Simulation summary

| Compound | Space group | Case | Method | Formation energy with Fermi level at valence band top (charge +1) [eV] | Formation energy with Fermi level at valence band top (charge -1) [eV] |
|---|---|---|---|---|---|
| Th2O(PO4)2 (dithorium oxide phosphate) | Cmce | H at an interstitial site (H_i), at the chemical potential limit most favorable to the defect | r2SCAN with HSE06 band edges | -2.73 | 6.21 |